α-Al$_2$O$_3$ (R-3c), yttrium atom occupying an aluminum lattice site next to a chlorine atom occupying an oxygen lattice site (Y$_\text{Al}$–Cl$_\text{O}$) by PBE0 (remark: the host may rearrange around Cl_O–Y_Al(-1)) → charge-state transition level (+/-) referenced to the VBM 8.28 eV
V3AsO9 (Cc) by r2SCAN meta-GGA → calculated band gap E$_g$ 2.5 eV